Computed values

* ferroelectric orthorhombic hafnium dioxide, F$_{\mathrm{O}}$-Sr$_{\mathrm{Hf}}$ complex: DFT-HSE06 (remark: the host may rearrange around F_O–Sr_Hf(+1)) metastable (+/0) charge transition level above the VBM 1.25 eV, metastable (+/0) charge transition level below the CBM 4.84 eV
* hexagonal La2O3 (P-3m1), N on O's site next to Zr on La's site: PBE0 (remark: the host may rearrange around N_O–Zr_La(+5); N_O–Zr_La(+5) may not be converged) metastable (5+/4+) charge transition level above the VBM 2.02 eV
* HfSiO4 (I41/amd), B on Si's site next to interstitial H: DFT-HSE06 metastable (0/-) charge transition level above the VBM 6.83 eV, metastable (0/-) charge transition level below the CBM 0.41 eV, metastable (-/2-) charge transition level above the VBM 4.69 eV, metastable (-/2-) charge transition level below the CBM 2.55 eV
* quartz-type germanium oxide, Va$_{\mathrm{O}}$-H$_{\mathrm{i}}$ complex: DFT-HSE06 (remark: v_O–H_i(+3) may not be converged) metastable (3+/2+) charge transition level above the VBM 2.59 eV, metastable (3+/2+) charge transition level below the CBM 2.88 eV
* monoclinic ZrO2 (P21/c), Cl on O's site next to interstitial O: DFT-HSE06 (remark: Cl_O–O_i(+3) has rearranged away from the named sites) metastable (3+/2+) charge transition level above the VBM 1.52 eV, metastable (3+/2+) charge transition level below the CBM 3.69 eV
* cubic Y2O3 (Ia-3), vacancy of O next to interstitial H: DFT-r2SCAN (remark: the atom fills the vacancy) metastable (2+/+) charge transition level above the VBM 0.21 eV, metastable (+/0) charge transition level above the VBM 4.14 eV, metastable (0/-) charge transition level above the VBM 4.14 eV
* monoclinic gallia, C$_{\mathrm{O}}$-N$_{\mathrm{O}}$ complex: PBE0 metastable (3+/2+) charge transition level above the VBM 2.79 eV, metastable (2+/+) charge transition level above the VBM 2.80 eV
* zinc-blende aluminum arsenide (F-43m), O$_{\mathrm{As}}$-H$_{\mathrm{i}}$ complex: DFT-HSE06 metastable (2+/+) charge transition level above the VBM 0.86 eV, metastable (2+/+) charge transition level below the CBM 1.23 eV
* β-silicon nitride, O$_{\mathrm{N}}$ center: PBE0 (remark: the host may rearrange around O_N(-1)) metastable (0/-) charge transition level above the VBM 4.14 eV